First-principles data

compound  space group  theory  remark  result
CsRbC2N2  Pmm2  AM05  -  cell volume 178.4 Å³; number of formula units Z 1; volume per atom 29.74 Å³
SrZn2Bi2  P-3m1  r2SCAN meta-GGA  -  cell volume (Z = 1) 146.2 Å³
ordered Ta0.6Nb0.4C  C2/m  PET-OMat-S (machine-learned potential)  -  cell volume 226.3 Å³; number of atoms in the cell 20
ordered InAs0.75Sb0.25  Amm2  GGA-PBEsol  -  cell volume 477.2 Å³; number of atoms in the cell 16
In2GaAl3As4Sb2  Cm  r2SCAN meta-GGA  -  cell volume (Z = 2) 641.9 Å³; volume per atom 26.74 Å³
barium fluorosilicate  R-3m  r2SCAN meta-GGA  -  cell volume (hexagonal axes) 319.7 Å³; number of atoms in the cell 24
Zr3C2N  P4/nmm  r2SCAN meta-GGA  -  cell volume 153.0 Å³; number of atoms in the cell 12
SrIr3In2  P6/mmm  r2SCAN meta-GGA  -  cell volume 121.5 Å³; number of formula units Z 1
HfNbSi2O7  C2  r2SCAN meta-GGA  -  cell volume (Z = 2) 260.4 Å³
SrRhGaO6  P312  r2SCAN meta-GGA  -  cell volume (Z = 1) 122.6 Å³; volume per atom 13.63 Å³
Sc3CdN  Pm-3m  r2SCAN+rVV10  -  cell volume 87.65 Å³; number of atoms in the cell 5; volume per atom 17.53 Å³
Pt5Au  P4/mmm  HSE06 hybrid DFT  -  cell volume (Z = 1) 93.26 Å³
HfZr2S6  C2/m  MACE-MPA-0+D3(BJ) (machine-learned potential)  -  cell volume 394.0 Å³; number of atoms in the cell 18
Hf2NbN3  Cmcm  GGA-PBEsol  -  cell volume (24 atoms) 265.4 Å³; volume per atom 11.06 Å³
LiNi8Ga3O16  Pm  r2SCAN meta-GGA  -  cell volume 268.0 Å³; number of formula units Z 1
Li2CdSnS4  Pmn21  HSE06+D3  -  cell volume (16 atoms) 344.8 Å³
Rb2O2H(OH)·H2O  Pm  r2SCAN+rVV10  -  cell volume (Z = 1) 133.8 Å³; volume per atom 13.38 Å³
Nb4W  I4/m  GGA-PBEsol  -  cell volume 170.7 Å³; number of atoms in the cell 10
Hf2VC2  R-3m  DFT-LDA  -  cell volume (hexagonal axes, 15 atoms) 190.0 Å³; volume per atom 12.67 Å³
LiSi2N3  P61  HSE06 hybrid DFT  -  cell volume (36 atoms) 340.9 Å³
Ga2Ge2O7  C2/m  DFT-LDA  -  cell volume 241.6 Å³; number of formula units Z 2
Ba12Ru3MoO28  P1  r2SCAN meta-GGA  -  cell volume 717.6 Å³; number of atoms in the cell 44
Zn3Ru  P63/mmc  WC  -  cell volume (8 atoms) 105.3 Å³; volume per atom 13.17 Å³
SrCl2  P42/mnm  GGA-PBEsol  doubtful: two programs disagree under PBEsol  cell volume (6 atoms) 195.6 Å³
In2NP  P3m1  DFT-LDA  -  cell volume (Z = 1) 78.49 Å³; volume per atom 19.62 Å³
La2GaAl2Ge  P-6m2  r2SCAN meta-GGA  -  cell volume 144.8 Å³; number of atoms in the cell 6
Sc4Sb3Se  Cmmm  r2SCAN meta-GGA  -  cell volume (Z = 2) 388.7 Å³
YCu2Sn  Fm-3m  AM05  -  cell volume (Z = 4) 279.2 Å³
ordered Mg2.5Hg0.5In1.5Al0.5  R3m  GGA-PBE  -  cell volume (hexagonal axes) 675.3 Å³; number of atoms in the cell 30
KNaLaNbO5  P4/nmm  HSE06 hybrid DFT  -  cell volume 278.5 Å³; number of formula units Z 2
CdAlInTe4  I-4  PET-OMat-S+D3(BJ) (machine-learned potential)  -  cell volume 462.5 Å³; number of formula units Z 2
HfSn2S3Se3  P3m1  PET-OMAD-S+D3(BJ) (machine-learned potential)  -  cell volume 199.6 Å³; number of atoms in the cell 9